At the r2SCAN meta-GGA level, tetragonal BaSr12 [I4/m] shows an energy above the ground-state hull of 10 meV atom⁻¹, an atomisation energy per atom of 1.81 eV atom⁻¹, a Fermi-level density of states of 0.75 per eV per atom, a γ_band of 23.0 mJ/(mol K²) and a mass density of 2.61 g/cm3. At the r2SCAN meta-GGA level, orthorhombic Ti5Sn2P2 [Cmce] shows an energy above the ground-state hull of 55 meV atom⁻¹, an atomisation energy per atom of 4.91 eV atom⁻¹, a Fermi-level density of states of 0.37 per eV per atom, a γ_band of 7.83 mJ/(mol K²), a mass density of 5.81 g/cm3 and a DFT+SOC formation energy of -0.831 eV atom⁻¹. According to PBEsol+DMFT, Hf3ZrNb2V2N8 [P1] has a Sommerfeld parameter γ of 14.93 mJ/(mol K²). According to r2SCAN meta-GGA, tetragonal YCu2GeSi [I4mm] has an energy above the ground-state hull of 0.0 meV atom⁻¹, an atomisation energy per atom of 4.68 eV atom⁻¹, a Fermi-level density of states of 0.23 per eV per atom, a γ_band of 2.65 mJ/(mol K²) and a mass density of 6.53 g/cm3. At the r2SCAN+rVV10 level, monoclinic ZnInGaTe2Se2 [C2] shows a vibrational entropy S_vib at T = 50 K of 46.9 J/(mol K), a vibrational entropy S_vib at T = 100 K of 116.2 J/(mol K), a vibrational entropy S_vib at T = 200 K of 216.3 J/(mol K), a vibrational entropy S_vib at T = 298 K of 281.4 J/(mol K), a vibrational entropy S_vib at T = 600 K of 401.1 J/(mol K) and a vibrational entropy S_vib at T = 1000 K of 489.3 J/(mol K). At the r2SCAN meta-GGA level, ScRuIrSi2 [I-4m2] shows an energy above the ground-state hull of 12 meV atom⁻¹, an atomisation energy per atom of 6.35 eV atom⁻¹, a Fermi-level density of states of 0.31 per eV per atom, a γ_band of 3.60 mJ/(mol K²), a mass density of 8.38 g/cm3 and a DFT+SOC formation energy of -0.983 eV atom⁻¹. According to r2SCAN, harmonic, Sc17B36Sb [R-3m] has a ratio of the frequencies just above and just below the lowest phonon gap in r2SCAN (1 for a gapless spectrum) of 1, a DFT-r2SCAN zero point energy of 89.9 meV atom⁻¹ and a r2SCAN phonon entropy Sph(298 K) of 632 J/(mol K). According to PBEsol+DMFT, RuCo3Ag [R3m] has a Sommerfeld parameter γ of 60.10 mJ/(mol K²). According to r2SCAN meta-GGA, tetragonal Ca7Mg [I4/mmm] has an energy above the ground-state hull of 27 meV atom⁻¹, an atomisation energy per atom of 2.03 eV atom⁻¹, a Fermi-level density of states of 1.08 per eV per atom, a γ_band of 20.40 mJ/(mol K²) and a mass density of 1.59 g/cm3. According to r2SCAN meta-GGA, cubic Cr2MnFe [F-43m] has an energy above the ground-state hull of 175 meV atom⁻¹, an atomisation energy per atom of 3.54 eV atom⁻¹, a Fermi-level density of states of 0.74 per eV per atom, a γ_band of 6.96 mJ/(mol K²) and a mass density of 7.09 g/cm3. At the r2SCAN meta-GGA level, tetragonal V4Mo3Mn [P4/mmm] shows an energy above the ground-state hull of 27 meV atom⁻¹, an atomisation energy per atom of 4.98 eV atom⁻¹, a Fermi-level density of states of 0.59 per eV per atom, a γ_band of 11.12 mJ/(mol K²) and a mass density of 8.05 g/cm3. At the PBEsol+DMFT level, tetragonal WRu2Ni [P4/mmm] shows a Sommerfeld parameter γ of 6.620 mJ/(mol K²). At the PBEsol+DMFT level, monoclinic Ti2V3Si4 [P21/c] shows a Sommerfeld parameter γ of 12.222 mJ/(mol K²). At the PBEsol+DMFT level, orthorhombic Zr2CoPd3Ge3 [Amm2] shows a Sommerfeld parameter γ of 15.183 mJ/(mol K²). According to r2SCAN meta-GGA, tetragonal Mg2SSe [I-42d] has a softest optical mode frequency at q = 0 (negative if unstable) of 97.45 1/cm, an average linear thermal expansion coefficient at room temperature of 5.362 ppm/K, a Grüneisen parameter at room temperature of 0.584, a heat capacity at constant pressure (300 K) of 89.72 J/(mol K) and a standard entropy at 298.15 K of 114.00 J/(mol K). At the PBEsol+DMFT level, the (11-20) surface of Ni3AgAl4 [R3m] (4.1 Å film) (remark: doubtful: the cells may differ in a second way, such as a distortion that only some of them made, so their differences needn't come from the stated change) shows a Sommerfeld parameter γ of 56.848 mJ/(mol K²). At the r2SCAN meta-GGA level, monoclinic Ag2CuPtO4 [P2/m] shows a constant-volume heat capacity at 50 K of 48.0 J/(mol K), a constant-volume heat capacity at 100 K of 84.8 J/(mol K), a constant-volume heat capacity at 200 K of 131.2 J/(mol K), a constant-volume heat capacity at 298 K of 158.4 J/(mol K), a constant-volume heat capacity at 600 K of 186.4 J/(mol K) and a constant-volume heat capacity at 1000 K of 194.4 J/(mol K). According to r2SCAN meta-GGA, tetragonal TaWNi14 [P4/mmm] has an energy above the ground-state hull of 35 meV atom⁻¹, an atomisation energy per atom of 5.14 eV atom⁻¹, a Fermi-level density of states of 0.79 per eV per atom, a γ_band of 29.6 mJ/(mol K²), a mass density of 11.03 g/cm3 and a DFT+SOC formation energy of -0.070 eV atom⁻¹. At the r2SCAN+U level, monoclinic ZnMnCr2F8 [C2/m] shows a constant-volume heat capacity at 50 K of 52 J/(mol K), a constant-volume heat capacity at 100 K of 133 J/(mol K), a constant-volume heat capacity at 200 K of 223 J/(mol K), a constant-volume heat capacity at 298 K of 258 J/(mol K), a constant-volume heat capacity at 600 K of 288 J/(mol K) and a constant-volume heat capacity at 1000 K of 295 J/(mol K). According to GGA-PBEsol, CaInSe2 [P4/mmm] has a softest optical mode frequency at q = 0 (negative if unstable) of 53.39 1/cm, an average linear thermal expansion coefficient at room temperature of 20.61 ppm/K, a CTE perpendicular to c at room temperature of 20.66 ppm/K, a linear thermal expansion coefficient parallel to the c axis at room temperature of 20.51 ppm/K, a Grüneisen parameter at room temperature of 2.102 and a heat capacity at constant pressure (300 K) of 101.28 J/(mol K). According to r2SCAN+rVV10, non-crystalline As–Sb–Se–S (17 at.% As, 50 at.% Sb, 24 at.% Se and 9 at.% S) (remark: a learned potential made the glass) has a vibrational entropy at room temperature of 5.28 k_B per atom and a zero point energy EZP of 22.9 meV atom⁻¹. According to r2SCAN+U, monoclinic Ba2GdMoO6 [C2/m] has a constant-volume heat capacity at 50 K of 56 J/(mol K), a constant-volume heat capacity at 100 K of 118 J/(mol K), a constant-volume heat capacity at 200 K of 182 J/(mol K), a constant-volume heat capacity at 298 K of 210 J/(mol K), a constant-volume heat capacity at 600 K of 237 J/(mol K) and a constant-volume heat capacity at 1000 K of 245 J/(mol K). According to r2SCAN+rVV10, tetragonal Ba2SrPt4Sb3 [P-4m2] has an energy above the ground-state hull of 101 meV atom⁻¹, an atomisation energy per atom of 4.83 eV atom⁻¹, a Fermi-level density of states of 0.42 per eV per atom, a γ_band of 9.9 mJ/(mol K²), a mass density of 9.97 g/cm3 and a DFT+SOC formation energy of -0.865 eV atom⁻¹. At the r2SCAN+U level, Fe2P5O16 [P2/c] shows an energy above the ground-state hull of 43 meV atom⁻¹, a Fermi-level density of states of 0.21 per eV per atom, a γ_band of 11.3 mJ/(mol K²) and a mass density of 2.73 g/cm3. At the PBEsol+DMFT level, Ti2VSSe5 [P3m1] shows a Sommerfeld parameter γ of 29.466 mJ/(mol K²). According to r2SCAN meta-GGA, tetragonal Ti4Co5Cu [P4/mmm] has an energy above the ground-state hull of 24 meV atom⁻¹, an atomisation energy per atom of 4.93 eV atom⁻¹, a Fermi-level density of states of 0.35 per eV per atom, a γ_band of 8.1 mJ/(mol K²) and a mass density of 7.10 g/cm3. According to PBEsol+DMFT, tetragonal Ti2VPtN [P4/mmm] (-1.5% equibiaxial strain in (110)) has a Sommerfeld parameter γ of 10.770 mJ/(mol K²). According to PBEsol+DMFT, hexagonal RuGe [P6/mmm] (at the lattice parameters of FeGe) has a Sommerfeld parameter γ of 9.246 mJ/(mol K²). At the r2SCAN, harmonic, at constant volume level, hexagonal Ga(IO3)3 [P63] shows a r2SCAN harmonic phonon heat capacity at 298 K of 247 J/(mol K). According to r2SCAN meta-GGA, double perovskite Ba2CaIrO6 has a vibrational entropy S_vib at T = 50 K of 27 J/(mol K), a vibrational entropy S_vib at T = 100 K of 83 J/(mol K), a vibrational entropy S_vib at T = 200 K of 180 J/(mol K), a vibrational entropy S_vib at T = 298 K of 255 J/(mol K), a vibrational entropy S_vib at T = 600 K of 410 J/(mol K) and a vibrational entropy S_vib at T = 1000 K of 533 J/(mol K). At the r2SCAN meta-GGA level, trigonal W3Mn8Al [P3m1] shows an energy above the ground-state hull of 126 meV atom⁻¹, an atomisation energy per atom of 4.38 eV atom⁻¹, a Fermi-level density of states of 0.77 per eV per atom, a γ_band of 21.8 mJ/(mol K²), a mass density of 10.71 g/cm3 and a DFT+SOC formation energy of 0.069 eV atom⁻¹. According to r2SCAN+U+rVV10, MnTiF6·6H2O [R-3] has a constant-volume heat capacity at 50 K of 88 J/(mol K), a constant-volume heat capacity at 100 K of 179 J/(mol K), a constant-volume heat capacity at 200 K of 309 J/(mol K), a constant-volume heat capacity at 298 K of 387 J/(mol K), a constant-volume heat capacity at 600 K of 481 J/(mol K) and a constant-volume heat capacity at 1000 K of 533 J/(mol K).